DFT results

| Compound | Space group | Method | NN P–O separation [Å] | NN V–O separation [Å] | NN Rb–O separation [Å] |
|---|---|---|---|---|---|
| RbVP2O7 | P21/c, No. 14 | r2SCAN+U | 1.50 | 1.95 | 2.86 |